DFT results

## Co4Al3Ti (space group Im-3m, no. 229)
PET-OMat-S (machine-learned potential) results
volume of the conventional unit cell: 191.9 Å³
number of formula units Z: 2

## NaTl-type ZnLi
PET-MAD-S 1.6 (machine-learned potential) results
unit cell volume: 227.9 Å³
number of atoms in the cell: 16

## PtNi3La2Ge4 (space group P-4m2, no. 115)
r2SCAN meta-GGA results
volume of the unit cell (Z = 1): 175.8 Å³
volume per atom: 17.58 Å³

## diantimony tritelluride (space group P21/m, no. 11)
HSE06 hybrid DFT results
unit cell volume: 354.9 Å³
number of formula units Z: 2

## Pd2SrAsSb (space group I4mm, no. 107)
r2SCAN meta-GGA results
unit cell volume: 218.5 Å³
number of formula units Z: 2

## Al2GaAs3 (space group Cmc21, no. 36)
r2SCAN meta-GGA results
unit cell volume (Z = 4): 548.4 Å³

## ordered Pt2CuSe1.5S1.5 (space group P3m1, no. 156)
DFT (PBEsol) results
conventional cell volume (12 atoms): 208.5 Å³

## Li6NI3 (space group Fm-3m)
r2SCAN meta-GGA results
cell volume V (Z = 4): 871.2 Å³

## IrAgCs2Cl6 (space group Fm-3m, no. 225)
MACE-MPA-0 (machine-learned potential) results
unit cell volume: 1138 Å³
number of atoms in the cell: 40
volume per atom: 28.46 Å³

## Nb3TiC2N2 (space group I4/mmm, no. 139)
r2SCAN meta-GGA results
volume of the conventional unit cell (Z = 2): 171.4 Å³
volume per atom: 10.71 Å³

## Hf5S7Se3 (space group P3m1, no. 156)
PBE+D3(BJ) results
cell volume: 336.3 Å³
number of formula units Z: 1
volume per atom: 22.42 Å³

## wurtzite ZnS (space group P63mc)
r2SCAN meta-GGA results
unit-cell volume: 78.39 Å³
number of atoms in the cell: 4